Computed values

formula  space group  method  g(EF) [per eV per atom]
Ti3WNi2  P4/mmm  r2SCAN  1.06
AgAsSe  P2_1  r2SCAN  0.017
Ba2Ag5Au3  Ibam  r2SCAN  0.26
Y6Ga2Al  P-62m  r2SCAN  0.57
ScVFe2  P4/mmm  r2SCAN  0.81
Fe5NiRh6  Cmmm  r2SCAN  0.54
PdAg5  Immm  r2SCAN  0.26
PdF3  P321  r2SCAN  0.23
La6AuSe5  C2/m  r²SCAN+rVV10  0.53
Sr3Pt4Ge2  C2/m  r2SCAN  0.38
Ca2Zn3InAl4  P-4m2  r2SCAN  0.28
Mg2PdGa3  Pmm2  r2SCAN  0.30
TiNiAuZn  F-43m  r2SCAN  0.75
NaPtIn5  P4/mmm  r2SCAN  0.36
La3Co4Sn4  I-43m  r2SCAN  0.43
Ba2Pd6InGe  C2/m  r2SCAN  0.36